Simulation summary

Co$_8$IrS$_8$ in Fm$\bar{3}$m | DFT (r2SCAN) | G-modulus 78.7 GPa | elastic modulus (E) 195 GPa | Poisson's ratio 0.24 | mass density 6.46 g/cc | inverse volume compressibility 125 GPa
Ti4MoNi3 in Im-3m | DFT (r2SCAN) | G-modulus 63.1 GPa | elastic modulus (E) 169 GPa
Cu$_8$Au in I4/mmm | DFT (r2SCAN) | G-modulus 53.6 GPa | elastic modulus (E) 145 GPa | Poisson's ratio 0.35 | mass density 10.7 g/cc | inverse volume compressibility 163 GPa | universal anisotropy index (5G_V/G$_R$ + K$_V$/K$_R$ − 6) 1.3
HfV$_2$Ga$_4$ in I4/mmm | DFT (r2SCAN) | G-modulus 94.3 GPa | elastic modulus (E) 228 GPa | Poisson's ratio 0.21 | mass density 8.65 g/cc | inverse volume compressibility 128 GPa | universal anisotropy index (5G_V/G$_R$ + K$_V$/K$_R$ − 6) 0.36
CaYO(BO3) in Pnma | DFT (r2SCAN) | G-modulus 50.1 GPa | elastic modulus (E) 129 GPa | Poisson's ratio 0.29 | mass density 3.77 g/cc | inverse volume compressibility 100 GPa | universal anisotropy index (5G_V/G$_R$ + K$_V$/K$_R$ − 6) 0.60
CaCu$_2$O$_3$ in Pmmn | DFT (r2SCAN) | G-modulus 31.3 GPa | elastic modulus (E) 82.2 GPa | Poisson's ratio 0.31 | mass density 4.89 g/cc | inverse volume compressibility 64.8 GPa | universal anisotropy index (5G_V/G$_R$ + K$_V$/K$_R$ − 6) 4.5
BaSrAg2 in Fm-3m | DFT (r2SCAN) | G-modulus 13.3 GPa | elastic modulus (E) 34.4 GPa | Poisson's ratio 0.30 | mass density 5.73 g/cc | inverse volume compressibility 28.1 GPa | universal anisotropy index (5G_V/G$_R$ + K$_V$/K$_R$ − 6) 0.00
Ag$_6$MnGeS$_8$ in F$\bar{4}$3m | DFT (r2SCAN) | G-modulus 12.9 GPa | elastic modulus (E) 36.2 GPa | Poisson's ratio 0.40 | mass density 4.86 g/cc | inverse volume compressibility 61.3 GPa | universal anisotropy index (5G_V/G$_R$ + K$_V$/K$_R$ − 6) 0.32
Rh$_4$SiAs$_3$ in Pm | DFT (r2SCAN) | G-modulus 77 GPa | elastic modulus (E) 203 GPa
Sr2Mg5Al5 in Pmmm | DFT (r2SCAN) | G-modulus 33.0 GPa | elastic modulus (E) 79.6 GPa | Poisson's ratio 0.21 | mass density 2.55 g/cc | inverse volume compressibility 44.9 GPa | universal anisotropy index (5G_V/G$_R$ + K$_V$/K$_R$ − 6) 0.05
CdSn$_2$O$_5$ in C2/c | r²SCAN+rVV10 | G-modulus 61 GPa | elastic modulus (E) 163 GPa
distorted antiperovskite Ca$_3$AsN | r²SCAN+rVV10 | G-modulus 50 GPa | elastic modulus (E) 121 GPa
MnRh$_2$Zn$_6$ in C2/m | DFT (r2SCAN) | G-modulus 49.8 GPa | elastic modulus (E) 133 GPa | Poisson's ratio 0.33 | mass density 8.76 g/cc | inverse volume compressibility 131 GPa | universal anisotropy index (5G_V/G$_R$ + K$_V$/K$_R$ − 6) 1.9
ZrTiCS in P$\bar{6}$m2 | DFT (r2SCAN) | G-modulus 126 GPa | elastic modulus (E) 305 GPa | Poisson's ratio 0.21 | mass density 5.43 g/cc | inverse volume compressibility 178 GPa | universal anisotropy index (5G_V/G$_R$ + K$_V$/K$_R$ − 6) 0.09
La$_2$NiRh$_3$Si$_4$ in P$\bar{4}$m2 | DFT (r2SCAN) | G-modulus 25.5 GPa | elastic modulus (E) 72.1 GPa | Poisson's ratio 0.42 | mass density 7.26 g/cc | inverse volume compressibility 143 GPa | universal anisotropy index (5G_V/G$_R$ + K$_V$/K$_R$ − 6) 27
NaAu$_4$Ga$_2$ in P2$_1$/c | DFT (r2SCAN) | G-modulus 25 GPa | elastic modulus (E) 69 GPa
Ti4SnO10 in P-1 | DFT (r2SCAN) | G-modulus 103 GPa | elastic modulus (E) 264 GPa | Poisson's ratio 0.28 | mass density 4.83 g/cc | inverse volume compressibility 191 GPa | universal anisotropy index (5G_V/G$_R$ + K$_V$/K$_R$ − 6) 1.1
ScNi3Ga2 in P6/mmm | DFT (r2SCAN) | G-modulus 87.0 GPa | elastic modulus (E) 219 GPa | Poisson's ratio 0.26 | mass density 7.22 g/cc | inverse volume compressibility 149 GPa | universal anisotropy index (5G_V/G$_R$ + K$_V$/K$_R$ − 6) 0.05
Sr2EuCu2RuO8 in P4/mmm | DFT (r2SCAN) | G-modulus 73.3 GPa | elastic modulus (E) 189 GPa | Poisson's ratio 0.29 | mass density 6.64 g/cc | inverse volume compressibility 141 GPa | universal anisotropy index (5G_V/G$_R$ + K$_V$/K$_R$ − 6) 0.62
La$_3$ScMg in C2/m | DFT (r2SCAN) | G-modulus 15.4 GPa | elastic modulus (E) 38.3 GPa | Poisson's ratio 0.24 | mass density 5.08 g/cc | inverse volume compressibility 24.6 GPa | universal anisotropy index (5G_V/G$_R$ + K$_V$/K$_R$ − 6) 2.8
ZnS in P3m1 | DFT (r2SCAN) | G-modulus 35.6 GPa | elastic modulus (E) 92.8 GPa | Poisson's ratio 0.30 | mass density 4.13 g/cc | inverse volume compressibility 78.5 GPa | universal anisotropy index (5G_V/G$_R$ + K$_V$/K$_R$ − 6) 0.58; vs experiment: ZnS (phase not stated): Young's modulus = 74.5 GPa (FLIR grade), Poisson's ratio = 0.3; ZnS (sphalerite, F-43m): shear modulus = 32.3 GPa (isotropic polycrystal average), bulk modulus = 77.1 GPa (298 K, adiabatic); ZnS (α, wurtzite, P63mc): density = 4.08 g/cm³
Ba3Sr2La10Al6Mo4O35 in Immm | DFT (r2SCAN) | G-modulus 88 GPa | elastic modulus (E) 225 GPa
BaV$_{10}$S$_{16}$ in P$\bar{1}$ | DFT (r2SCAN) | G-modulus 39.9 GPa | elastic modulus (E) 98.7 GPa | Poisson's ratio 0.24 | mass density 3.80 g/cc | inverse volume compressibility 61.5 GPa | universal anisotropy index (5G_V/G$_R$ + K$_V$/K$_R$ − 6) 0.24
ordered Ga$_{0.75}$Al$_{0.25}$Sb in P$\bar{4}$3m | r²SCAN+rVV10 | G-modulus 34.1 GPa | elastic modulus (E) 85.0 GPa | Poisson's ratio 0.25 | mass density 5.24 g/cc | inverse volume compressibility 56.2 GPa | universal anisotropy index (5G_V/G$_R$ + K$_V$/K$_R$ − 6) 0.44
UB$_6$O$_{12}$ in P$\bar{1}$ | DFT (r2SCAN) | G-modulus 26 GPa | elastic modulus (E) 62 GPa
ZrCr2 in Cmcm | DFT (r2SCAN) | G-modulus 44.3 GPa | elastic modulus (E) 113 GPa | Poisson's ratio 0.28 | mass density 6.50 g/cc | inverse volume compressibility 84.4 GPa | universal anisotropy index (5G_V/G$_R$ + K$_V$/K$_R$ − 6) 0.51; vs experiment: ZrCr2 (phase not stated): density = 6.8 g/cm³; ZrCr2 (C15, Fd-3m): bulk modulus = 162 GPa
ZrNb$_5$C$_4$ in C2/m | DFT (r2SCAN) | G-modulus 108 GPa | elastic modulus (E) 281 GPa | Poisson's ratio 0.30 | mass density 7.43 g/cc | inverse volume compressibility 230 GPa | universal anisotropy index (5G_V/G$_R$ + K$_V$/K$_R$ − 6) 0.61
Sr$_3$Pd$_2$Au$_2$Si$_4$ in Immm | DFT (r2SCAN) | G-modulus 37.1 GPa | elastic modulus (E) 96.9 GPa | Poisson's ratio 0.31 | mass density 6.89 g/cc | inverse volume compressibility 81.4 GPa | universal anisotropy index (5G_V/G$_R$ + K$_V$/K$_R$ − 6) 0.19
TmFe4B in P6/mmm | DFT (r2SCAN) | G-modulus 92.5 GPa | elastic modulus (E) 232 GPa | Poisson's ratio 0.26 | mass density 8.70 g/cc | inverse volume compressibility 158 GPa | universal anisotropy index (5G_V/G$_R$ + K$_V$/K$_R$ − 6) 0.02
Ag2InAlTe4 in I-4 | r²SCAN+rVV10 | G-modulus 15 GPa | elastic modulus (E) 41 GPa
RbBaPS$_4$ in Pnma | r²SCAN+rVV10 | G-modulus 11.5 GPa | elastic modulus (E) 29.7 GPa | Poisson's ratio 0.30 | mass density 3.29 g/cc | inverse volume compressibility 23.8 GPa | universal anisotropy index (5G_V/G$_R$ + K$_V$/K$_R$ − 6) 1.6
Sc$_5$Ru$_6$Sn in Cmmm | DFT (r2SCAN) | G-modulus 68.4 GPa | elastic modulus (E) 180 GPa | Poisson's ratio 0.31 | mass density 8.08 g/cc | inverse volume compressibility 161 GPa | universal anisotropy index (5G_V/G$_R$ + K$_V$/K$_R$ − 6) 0.14